BEEF-vdW gives tantalum(III) chloride (#12) a volume of the conventional unit cell (Z = 4) of 404.0 Å³. optB88-vdW gives TiNi2Sn (#225) a unit-cell volume of 228.6 Å³, a number of formula units Z of 4 and a volume per atom of 14.28 Å³. PET-OMAD-S (machine-learned potential) gives MoAgGa2 (#123) a unit cell volume of 60.32 Å³, a number of formula units Z of 1 and a volume per atom of 15.08 Å³. r2SCAN predicts that BZBP (#31) has a volume of the unit cell (48 atoms) of 603.8 Å³. r2SCAN+rVV10 predicts that ZrGe2O6 (#162) has a unit cell volume of 93.51 Å³, a number of atoms in the cell of 9 and a volume per atom of 10.39 Å³. r2SCAN gives TaCu3Zn2 (P4/mmm) a unit cell volume of 79.38 Å³ and a number of formula units Z of 1. PBEsol gives Sc6IrSb2 (P-62m) a cell volume V of 194.6 Å³ and a number of atoms in the cell of 9. optB86b-vdW gives Tl2PdSe2 (Pbam) a cell volume (10 atoms) of 256.3 Å³. r2SCAN gives ThCr2Si2-type SrCo2Si2 (I4/mmm) a cell volume (Z = 2) of 165.2 Å³ and a volume per atom of 16.52 Å³. LDA predicts that MgCo2Pb (#123) has a cell volume (Z = 1) of 55.95 Å³. LDA gives ZrSSe (#156) a unit cell volume (Z = 1) of 67.12 Å³ and a volume per atom of 22.37 Å³. r2SCAN+D3(BJ) gives C20H18 (#5) a unit cell volume (Z = 2) of 662.8 Å³.